Q: What does r²SCAN give for calcium orthostannate in Cmce (remark: has imaginary modes; without LO-TO splitting)?
A: The maximum zone-center phonon frequency (no LO-TO splitting) is 754 cm-1.

Q: What does r²SCAN give for wurtz-stannite Cu₂HgSiS₄?
A: The calculated minimum vertical gap between the valence and conduction bands is 0.74 eV and the calculated fundamental gap including spin–orbit effects is 0.73 eV.

Q: What does r²SCAN give for Fe₆GaAl₅ in Cmmm?
A: The largest sphere-integrated spin magnetic moment is 2.49 Bohr magnetons.

Task: estimate the HSE06 with spin–orbit coupling result for HgCd₇Te₈ in F4̄3m.
Answer: S (undoped, 600 K) -568 μV K⁻¹ and S (undoped, 900 K) -370 μV K⁻¹